{"formula": "PtGeSb", "sg": "P2₁/c, no. 14", "xc": "PET-OMat-S (machine-learned potential)", "conventional cell volume [Å³]": 253.3, "number of atoms in the cell": 12}